First-principles data

MgCd₂Zn₄O₇ in Cm, #8 ((001)-plane biaxial strain: +1%) was studied in DFT-r2SCAN, where its energy relative to the unstrained cell equals 1.570 meV/atom and its mean in-plane stress, positive in tension equals 2.317 GPa.
Within PET-OMat-S (machine-learned potential), MoPd₃ in Pm-3m, #221 is found to have a formation energy of 0.04 eV/atom.
Within DFT-r2SCAN, La₂Pd₈B in Amm2, #38 is found to have an interband ε2 (3 eV) of 13 and an interband ε2 (5 eV) of 7.1.
Rh2O3(II)-type diindium trioxide was studied in r2SCANh, where its static dielectric constant equals 13.1.
Within r2SCAN+U, BaCoV₂O₈ in P-3, #147 (T/K = 600) is found to have a frequency below which heat is carried (50%) of 62 cm-1 and a frequency below which heat is carried (90%) of 430 cm-1.
Within PBEsol+DMFT, LiMoOsAl in F-43m, #216 is found to have a calculated band gap of 0.00 eV.
Rb4SiTe4 in P42/nmc was studied in r2SCAN + spin-orbit coupling, where its valence spin splitting equals 0.00 meV, its valence spin splitting coefficient α equals 0.00 eV Å, its conduction spin splitting equals 0.00 meV and its conduction spin splitting coefficient α equals 0.00 eV Å.
ZnAl2TiO6 in R3 was studied in LDA+U, where its hole mass (harmonic mean over directions) equals 1.841 m_e, its shear modulus (Hill average) equals 108.2 GPa, its Young's modulus (Hill average) equals 280.4 GPa, its elastic constant C11 equals 420.8 GPa, its elastic constant C12 equals 189.6 GPa and its elastic constant C13 equals 127.1 GPa.
Within r2SCAN+rVV10, SbAsTe3 in Pnma is found to have a quadrupole coupling size (As) of 50.3 MHz and a highest NQR line (As) of 25.2 MHz.
The 193Ir Mössbauer spectrum of ZrIrPdGa in I-4m2 was studied in DFT-r2SCAN, where its isomer shift against Ir metal (Ir) equals 0.10 mm/s.
C10H16Cl4Se in C2/c was studied in r2SCAN+rVV10, where its energy above hull equals 85 meV/atom, its cohesive energy equals 4.15 eV/atom and its density equals 1.85 g/cm³.
Within r2SCAN+rVV10, amorphous Si₀.₇₆Al₀.₂₄O₁.₄₆₂N₀.₂₇₉ (remark: a learned potential made the glass; this method failed its lab check; its conductivities tend to be low) is found to have a Allen-Feldman thermal conductivity (600 K) of 1.26 W/(m K).
Sr2NiAgAs2 in P-6m2 was studied in DFT-r2SCAN, where its formation energy equals -0.84 eV/atom.
Within r2SCAN+rVV10, FeAl₆ (100) (Cmcm) on YF₃ (010) (Pnma) (remark: this method failed a lab check: work of separation) is found to have a work of separation of 0.48 J/m².
Within r2SCAN+rVV10, chalcostibite-type copper antimony diselenide is found to have a calculated least direct gap of 0.81 eV.
Within DFT-r2SCAN, LaAgAu2Al2 in P-3m1 is found to have a formation energy of -0.62 eV/atom.
Co₂Pd₄Ni₅ in C2/m, #12 was studied in DFT-r2SCAN, where its density of states within about 0.4 eV of the Fermi level equals 0.953 states/eV per atom, its spin polarisation near the Fermi level equals -70.71 % and its largest spin moment on one atom equals 2.147 μB.
Within r2SCAN+rVV10, LiCeCuTe4 in P4/nmm is found to have a calculated band gap of 0.00 eV.
CsTlSnO₃ in C2/c, #15 was studied in DFT-r2SCAN, where its electron density of states mass equals 0.73 m_e, its effective density of conduction states at 300 K equals 1.6e+19 per cm³, its distance to the next conduction band equals 0.64 eV, its hole mass equals 1.1 m_e, its hole density of states mass equals 5.5 m_e and its effective density of valence states at 300 K equals 3.2e+20 per cm³.
Sr₂Cu(HSeO₃)₂(SeO₃)₂ in P-1, #2 was studied in r2SCAN+U, where its field gradient Vzz (Sr) equals 4.79 ×10²¹ V/m², its field gradient's asymmetry (Sr) equals 0.29, its quadrupole coupling size (Sr) equals 35.3 MHz, its highest NQR line (Sr) equals 5.85 MHz, its field gradient Vzz (Cu) equals -9.09 ×10²¹ V/m² and its field gradient's asymmetry (Cu) equals 0.04.
Within DFT-r2SCAN, a neutral vacancy on the Sb sublattice (V_Sb) (8-fold site) in RbMg₄Sb₃ in R-3m, #166 (32 atoms per supercell) is found to have a largest spin moment on one atom of 0.058 μB.
Within DFT-r2SCAN, Sr₂AlS₈O₂₈ in P2₁/c, #14 is found to have a mean Bader basin volume (Sr) of 16.8 Å³, a mean Bader basin volume (Al) of 3.1 Å³, a mean Bader basin volume (S) of 3.7 Å³ and a mean Bader basin volume (O) of 16.1 Å³.
La2Ir2Zn3 in C2/m was studied in DFT-r2SCAN, where its states at the Fermi level per eV per atom of its element (La 5d) equals 0.60, its states at the Fermi level per eV per atom of its element (La 4f) equals 0.094, its states at the Fermi level per eV per atom of its element (Ir 5d) equals 0.39 and its states at the Fermi level per eV per atom of its element (Zn 3d) equals 0.011.
Within r2SCAN+rVV10, In₈AsP₇ in Pm, #6 is found to have a bulk modulus of 69 GPa.
V₂RuIr in Amm2, #38 was studied in DFT-r2SCAN, where its formation energy equals -0.45 eV/atom.
Within r2SCAN+rVV10, Ba₂PtSe in P4/mmm, #123 is found to have a shear modulus of 21.7 GPa, a Young's modulus of 55.4 GPa, a Poisson ratio of 0.27, a density of 6.68 g/cm³, a hydrostatic bulk modulus of 41.0 GPa and a universal anisotropy index of 1.4.
Within r2SCAN+rVV10 with HSE06 band edges, the ZnTe (110) (F-43m)/PbTiO₃ (100) (P4mm) heterojunction is found to have a valence offset (film less substrate) of 1.37 eV and a conduction offset (film less substrate) of 0.54 eV.
Bi₂Se₂Cl₇ in P4/n, #85 was studied in r2SCAN+rVV10, where its hole mass (in the ab plane) equals 5.7 m_e and its hole mass (along c) equals 30 m_e.
Within DFT-r2SCAN, LiAg₂CuCl₄ in Pmn2₁, #31 is found to have a mean electron effective mass of 0.39 m_e.
Within SCAN, BaGa2Se4 in Cccm (+2.25% biaxial strain in the (010) plane) is found to have a mean electron effective mass of 0.41 m_e.
amorphous 35.4HfO₂–14.3Nb₂O₅–26.3WO₃–24ZrO₂ (mol%) was studied in r2SCAN+rVV10 (remark: a learned potential made the glass; the cells have voids), where its harmonic heat capacity (500 K) equals 0.415 J/(g K) and its harmonic heat capacity (600 K) equals 0.431 J/(g K).
Within DFT-r2SCAN, LaNiAuSi₂ in I-4m2, #119 is found to have an interband ε2 (3 eV) of 12 and an interband ε2 (5 eV) of 10.